orthorhombic LaCuSnS<sub>3</sub> (space group Cmcm) was studied in DFT-PBEsol, where its unit-cell volume equals 513.6 Å³, its number of atoms in the cell equals 24 and its volume per atom equals 21.40 Å³. Within DFT-PBEsol, Ta2CN (space group P-6m2) is found to have a volume of the unit cell (Z = 1) of 43.72 Å³. Within r2SCAN+U+rVV10, cubic SrMnO<sub>3</sub> is found to have a unit cell volume (Z = 1) of 54.30 Å³ and a volume per atom of 10.86 Å³. orthorhombic ZrTaSi<sub>2</sub> (space group Pmmm) was studied in PET-OMAD-S (machine-learned potential), where its unit cell volume (Z = 1) equals 65.77 Å³. Within HISS, tetragonal ZrNbAs (space group I4/mmm) is found to have a volume of the conventional unit cell of 217.2 Å³ and a number of atoms in the cell of 12. Within r2SCAN-L, hexagonal ordered W<sub>0.6</sub>Mo<sub>0.4</sub>C (space group P-6m2) is found to have a conventional cell volume of 105.1 Å³ and a number of atoms in the cell of 10. alpha-quartz GeO<sub>2</sub> (space group P3<sub>1</sub>21) was studied in TM, where its unit-cell volume equals 118.2 Å³, its number of formula units Z equals 3 and its volume per atom equals 13.13 Å³. orthorhombic Sr<sub>3</sub>Al<sub>4</sub> (space group Cmcm) was studied in DFT-r2SCAN, where its unit-cell volume equals 817.3 Å³ and its number of formula units Z equals 4. Within r2SCAN+U, Fe2TeO6 (space group P42/mnm) is found to have a volume of the conventional unit cell of 194.6 Å³ and a number of formula units Z of 2. monoclinic MnCoV<sub>4</sub>O<sub>12</sub> (space group C2) was studied in PBE+U, where its unit cell volume (Z = 2) equals 522.4 Å³. W2B3 (space group Imm2) was studied in PET-OMAD-S (machine-learned potential), where its volume of the conventional unit cell (10 atoms) equals 96.49 Å³. orthorhombic Li<sub>2</sub>Ba<sub>2</sub>BiSb (space group Imma) was studied in DFT-r2SCAN, where its unit cell volume equals 766.8 Å³, its number of formula units Z equals 4 and its volume per atom equals 31.95 Å³. Within vdW-DF3-opt1, cubic Cs<sub>2</sub>ZnGeCl<sub>6</sub> (space group Fm-3m) is found to have a unit cell volume of 1051 Å³, a number of atoms in the cell of 40 and a volume per atom of 26.27 Å³. Within BEEF-vdW, hexagonal SrPt<sub>2</sub>Au<sub>3</sub> (space group P6/mmm) is found to have a unit cell volume of 128.3 Å³, a number of formula units Z of 1 and a volume per atom of 21.38 Å³. Bi2FeNiO6 (space group R3) was studied in SevenNet-l3i5 (machine-learned potential), where its conventional cell volume (hexagonal axes) equals 382.9 Å³, its number of atoms in the cell equals 30 and its volume per atom equals 12.76 Å³. Within PET-OMAD-S+D3(BJ) (machine-learned potential), Mg2Zn3SeTe4 (space group R3m) is found to have a unit-cell volume (hexagonal axes) of 831.4 Å³, a number of atoms in the cell of 30 and a volume per atom of 27.71 Å³. Al4P2AsSb (space group Amm2) was studied in DFT-PBEsol, where its unit cell volume (16 atoms) equals 368.4 Å³. monoclinic Co<sub>3</sub>Mn<sub>4</sub>O<sub>14</sub> (space group Cc) was studied in r2SCAN+U, where its conventional cell volume equals 949.2 Å³ and its number of formula units Z equals 4. hexagonal Pt<sub>2</sub>Si (space group P6<sub>3</sub>/mmc) was studied in LAK, where its cell volume (6 atoms) equals 93.26 Å³. trigonal Mg<sub>2</sub>SSe (space group P3m1) was studied in DFT-PBEsol, where its volume of the unit cell equals 97.15 Å³, its number of formula units Z equals 1 and its volume per atom equals 24.29 Å³. Within PBEsol+D3, RbHgF (space group P4/nmm) (remark: doubtful: it relaxed to a cell whose proportions differ from the given one's by over 8%) is found to have a cell volume V (6 atoms) of 135.6 Å³. Within rSCAN, NiAsSe (space group P213) is found to have a unit cell volume of 199.1 Å³, a number of atoms in the cell of 12 and a volume per atom of 16.59 Å³. Within DFT-r2SCAN, Ba2SrLu2O5Te (space group I4/mmm) is found to have a cell volume V of 872.4 Å³ and a number of atoms in the cell of 44. Within optB86b-vdW, rhombohedral Ag<sub>2</sub>HgI<sub>2</sub> (space group R-3m) is found to have a volume of the unit cell (hexagonal axes) of 554.7 Å³, a number of formula units Z of 3 and a volume per atom of 36.98 Å³.